r²SCAN+rVV10 and r²SCAN gives trigonal ZrSeS [P3m1] (remark: signs depend on the cell's orientation) a piezoelectric matrix element d15 (strain-charge form) of -5.4 pC/N, a piezoelectric matrix element d22 (strain-charge form) of -2.5 pC/N, a piezoelectric matrix element d31 (strain-charge form) of -0.4 pC/N and a piezoelectric matrix element d33 (strain-charge form) of 0.0 pC/N.
PBEsol+D3 gives a two-dimensional structure of Sn3S4Se2 (+1.5% equibiaxial in-plane strain) an electron affinity χ of 5.19 eV.